Simulation summary

r2SCAN predicts that Mn₂TcP₂ (#137) has a unit cell volume (Z = 2) of 133.4 Å³. PBEsol gives RbTiTe2 (R-3m) a unit cell volume (hexagonal axes) of 361.1 Å³, a number of formula units Z of 3 and a volume per atom of 30.09 Å³. GFN1-xTB (tight binding) predicts that WS₂ (#194) has a unit cell volume of 102.4 Å³ and a number of atoms in the cell of 6. PBEsol predicts that Co₂YSiAs (#42) has a unit cell volume of 292.6 Å³ and a number of atoms in the cell of 20. PBE+D3(BJ) gives SnTe2 (P63mc) a unit cell volume (Z = 2) of 182.7 Å³. r2SCAN+rVV10 predicts that wurtzite MgS (#186) has a unit cell volume (Z = 2) of 89.64 Å³. PBEsol predicts that IrSi (Pm-3m) has a unit cell volume of 26.47 Å³, a number of atoms in the cell of 2 and a volume per atom of 13.24 Å³. BEEF-vdW gives Ir5Rh3 (P4/mmm) a unit cell volume of 115.9 Å³ and a number of atoms in the cell of 8. MACE-MPA-0 (machine-learned potential) predicts that TaCrPt6 (P-6m2) has a unit cell volume (Z = 1) of 123.7 Å³. SevenNet-l3i5 (machine-learned potential) gives AuHfSi₂ (#129) a unit cell volume of 134.7 Å³, a number of atoms in the cell of 8 and a volume per atom of 16.84 Å³. r2SCAN+D3 gives tolbachite (CuCl₂) a unit cell volume (6 atoms) of 128.1 Å³. PBEsol gives SrYIr4C4 (F222) a unit cell volume (40 atoms) of 560.1 Å³. MACE-MPA-0+D3(BJ) (machine-learned potential) gives W₃S₂Se₂Te₂ (#156) a unit cell volume (Z = 1) of 192.4 Å³ and a volume per atom of 21.37 Å³. PBE+D3(BJ) predicts that SbInSeTe2 (R3m) has a unit cell volume (hexagonal axes, Z = 3) of 435.5 Å³. PBEsol predicts that SnS₂ (#227) has a unit cell volume of 1110 Å³ and a number of formula units Z of 16. MACE-MPA-0 (machine-learned potential) predicts that Ta₃Zr₂N₅ (#166) has a unit cell volume (hexagonal axes) of 342.8 Å³ and a number of atoms in the cell of 30. PET-OMat-S (machine-learned potential) predicts that Cu₃PtLa₂ (#25) has a unit cell volume of 128.1 Å³ and a number of atoms in the cell of 6. r2SCAN+rVV10 predicts that Te2Se2O3 (P1) has a unit cell volume of 1518 Å³ and a number of formula units Z of 11. MACE-MPA-0 (machine-learned potential) predicts that CuInAu2Sn2 (R3m) has a unit cell volume (hexagonal axes) of 417.6 Å³ and a number of formula units Z of 3. PBE predicts that MgSnSe2 (P4/mmm) has a unit cell volume of 99.00 Å³ and a number of atoms in the cell of 4. SCAN gives AlKSe₂ (#166) a unit cell volume (hexagonal axes, Z = 3) of 284.2 Å³ and a volume per atom of 23.69 Å³. r2SCAN+rVV10 predicts that Tl3Bi2AsTe6 (C2/m) has a unit cell volume of 796.3 Å³, a number of formula units Z of 2 and a volume per atom of 33.18 Å³. r2SCAN predicts that K3LiZn2F8 (P-3m1) has a unit cell volume of 208.2 Å³ and a number of formula units Z of 1. SevenNet-l3i5 (machine-learned potential) gives La2TiRuO6 (P4/mmm) a unit cell volume (Z = 1) of 126.3 Å³. r2SCAN gives Os₂BaO₆ (#12) a unit cell volume (Z = 2) of 264.6 Å³ and a volume per atom of 14.70 Å³. PBE predicts that SnSi₃Ge₄ (#215) has a unit cell volume of 189.9 Å³ and a number of formula units Z of 1. EAM (force field) gives AgAu₂Pt₃ (#38) a unit cell volume of 190.3 Å³ and a number of atoms in the cell of 12. optB88-vdW gives AuI (Cmme) a unit cell volume (Z = 4) of 266.6 Å³ and a volume per atom of 33.33 Å³. LDA gives Pd₂YSr (#59) a unit cell volume of 184.2 Å³ and a number of atoms in the cell of 8. r2SCAN predicts that Al₂AgLi (#123) has a unit cell volume of 62.51 Å³ and a number of formula units Z of 1. PBEsol gives Hg₂GeSnBi₄ (#82) a unit cell volume of 577.3 Å³ and a number of formula units Z of 2. rVV10 gives ordered NbTe₀.₂₅S₁.₇₅ (#156) a unit cell volume of 253.5 Å³ and a number of atoms in the cell of 12.